First-principles data

When Y5Al2Sb2 in Cmce is calculated with r²SCAN+rVV10, the shear modulus is 34.3 GPa, the Young's modulus (Y) is 87.7 GPa, the negative ratio of transverse to axial strain is 0.28, the crystallographic density Dx is 5.02 g/cm^3, the hydrostatic bulk modulus is 66.0 GPa and the universal anisotropy index A^U is 0.89.